First-principles data

Q: What does r2SCAN+rVV10 give for Pb4As3 [R-3m, rhombohedral]?
A: The magnetic moment per formula unit is 0.00 μB.

Q: What does r2SCANh give for Cu2GaO2(BO3) ludwigite?
A: The magnetic moment per formula unit is 0.00 μB.

Q: What does r2SCAN give for La6NiIn2 [P-62m, hexagonal]?
A: The magnetic moment per formula unit is 0.88 μB.

Q: What does r2SCAN+rVV10 give for Cs4TeS5 [Cm, monoclinic]?
A: The magnetic moment per formula unit is 0.00 μB.

Task: estimate the r2SCAN+U result for CaCr(PO4)2 [C2/m, monoclinic].
Answer: magnetic moment per formula unit 2.00 μB

Q: What does r2SCAN+rVV10 give for indium monobismuthide [P4/nmm, tetragonal]?
A: The magnetic moment per formula unit is 0.00 μB.

Q: What does r2SCAN+rVV10 give for HgGaS2Cl [P2_1, monoclinic]?
A: The magnetic moment per formula unit is 0.00 μB.

Q: What does HSE06 give for praseodymium orthogallate [R-3c, rhombohedral] (remark: 4f moments left out)?
A: The magnetic moment per formula unit is 0.00 μB.

Task: estimate the LDA result for Mn3Pd [P-4m2].
Answer: magnetic moment per formula unit 0.00 μB

Task: estimate the r2SCAN+rVV10 result for Ba3MgTe2S3 [P-62m, hexagonal].
Answer: magnetic moment per formula unit 0.00 μB

Q: What does r2SCAN give for SrScO2 [P4/mmm, tetragonal]?
A: The magnetic moment per formula unit is 0.00 μB.

Task: estimate the LDA result for half-Heusler MnRhSb.
Answer: magnetic moment per formula unit 3.10 μB